Formula  Symmetry  Method  ΔH$_f$ [eV atom⁻¹]
Se3 Sr4  R$\bar{3}$m, rhombohedral  r²SCAN+rVV10  -2.00